Calculated properties

Q: What does r2SCAN shifted to the HSE06 gap give for orthorhombic Ca2IrO4 (space group Pbca, orthorhombic)?
A: The onset of direct absorption at 10 per μm is 1.48 eV and the efficiency of an ideal solar cell 0.5 μm thick by direct absorption is 30.1 %.

Q: What does r2SCAN shifted to the HSE06 gap give for cubic SnReF6 (space group Fm-3m, cubic)?
A: The onset of direct absorption at 10 per μm is 6.36 eV, the direct absorption at 589 nm is 0.00 per μm and the efficiency of an ideal solar cell 0.5 μm thick by direct absorption is 0.0 %.

Task: estimate the r2SCAN+U shifted to the HSE06 gap result for K2CoF6 (space group Fm-3m).
Answer: onset of direct absorption at 10 per μm 4.91 eV, direct absorption at 589 nm 0.00 per μm and efficiency of an ideal solar cell 0.5 μm thick by direct absorption 0.1 %

Q: What does r2SCAN shifted to the HSE06 gap give for Na6MgH8 (space group Fm-3m)?
A: The onset of direct absorption at 10 per μm is 5.50 eV, the direct absorption at 589 nm is 0.00 per μm and the efficiency of an ideal solar cell 0.5 μm thick by direct absorption is 0.0 %.

Task: estimate the r2SCAN shifted to the HSE06 gap result for cubic Sr2TiSnO6 (space group Fm-3m, cubic).
Answer: onset of direct absorption at 10 per μm 5.34 eV, direct absorption at 589 nm 0.00 per μm and efficiency of an ideal solar cell 0.5 μm thick by direct absorption 0.0 %

Task: estimate the r2SCAN+rVV10 shifted to the HSE06 gap result for monoclinic Na(BF4)2 (space group C2/m, monoclinic).
Answer: onset of direct absorption at 10 per μm 3.10 eV, direct absorption at 589 nm 0.00 per μm and efficiency of an ideal solar cell 0.5 μm thick by direct absorption 5.3 %

Task: estimate the r2SCAN shifted to the HSE06 gap result for monoclinic CuSb(PO4)2 (space group P2_1/m, monoclinic).
Answer: onset of direct absorption at 10 per μm 1.06 eV

Task: estimate the r2SCAN+rVV10 shifted to the HSE06 gap result for tetragonal K4Os2OCl10 (space group I4/mmm, tetragonal).
Answer: onset of direct absorption at 10 per μm 2.05 eV

Task: estimate the r2SCAN+rVV10 shifted to the HSE06 gap result for cubic Rb2LiScCl6 (space group Fm-3m, cubic).
Answer: onset of direct absorption at 10 per μm 5.72 eV, direct absorption at 589 nm 0.00 per μm and efficiency of an ideal solar cell 0.5 μm thick by direct absorption 0.0 %

Q: What does r2SCAN shifted to the HSE06 gap give for Na2PdH6 (space group Fm-3m)?
A: The onset of direct absorption at 10 per μm is 4.77 eV, the direct absorption at 589 nm is 0.00 per μm and the efficiency of an ideal solar cell 0.5 μm thick by direct absorption is 0.0 %.

Q: What does r2SCAN+rVV10 shifted to the HSE06 gap give for cubic ordered BaBr1.5Cl0.5 (space group Pn-3m, cubic)?
A: The onset of direct absorption at 10 per μm is 6.48 eV, the direct absorption at 589 nm is 0.00 per μm and the efficiency of an ideal solar cell 0.5 μm thick by direct absorption is 0.0 %.

Q: What does r2SCAN+rVV10 shifted to the HSE06 gap give for triclinic Ba2Te2S5 (space group P-1, triclinic)?
A: The onset of direct absorption at 10 per μm is 1.45 eV, the direct absorption at 589 nm is 25 per μm and the efficiency of an ideal solar cell 0.5 μm thick by direct absorption is 26.8 %.

Task: estimate the r2SCAN+U shifted to the HSE06 gap result for Y3Ti4O12 (space group Pnma).
Answer: onset of direct absorption at 10 per μm 1.69 eV, direct absorption at 589 nm 22 per μm and efficiency of an ideal solar cell 0.5 μm thick by direct absorption 25.7 %

Task: estimate the r2SCAN shifted to the HSE06 gap result for cubic RaSr3F8 (space group Pm-3m, cubic).
Answer: onset of direct absorption at 10 per μm 9.17 eV, direct absorption at 589 nm 0.00 per μm and efficiency of an ideal solar cell 0.5 μm thick by direct absorption 0.0 %

Q: What does r2SCAN shifted to the HSE06 gap give for cubic CsRb2IrH6 (space group Fm-3m, cubic)?
A: The onset of direct absorption at 10 per μm is 5.02 eV, the direct absorption at 589 nm is 0.00 per μm and the efficiency of an ideal solar cell 0.5 μm thick by direct absorption is 0.0 %.